compound & symmetry & method & result \\
\hline
K₅As₂O₄(N₃)₃ & #1 & LDA & cell volume (20 atoms) 324.0 Å³ \\
Sr₂La₃ScSn₂O₁₂ & #146 & MACE-MPA-0 (machine-learned potential) & cell volume (hexagonal axes) 900.0 Å³; number of atoms in the cell 60 \\
SbOCl & #14 & r2SCAN & cell volume (Z = 12) 827.6 Å³; volume per atom 22.99 Å³ \\
HoAgTe₂ & #113 & r2SCAN+rVV10 & cell volume 230.2 Å³; number of formula units Z 2 \\
MgCo₆Ge₆ & #191 & r2SCAN & cell volume 166.1 Å³; number of atoms in the cell 13 \\
HfZrVTe₂ & #107 & r2SCAN+D4 & cell volume 241.7 Å³; number of formula units Z 2 \\
K2BaTe2 & C2/m & r2SCAN+rVV10 & cell volume 1359 Å³; number of formula units Z 6; volume per atom 45.30 Å³ \\
TiPdAl & #194 & HSE12 & cell volume 90.58 Å³; number of atoms in the cell 6 \\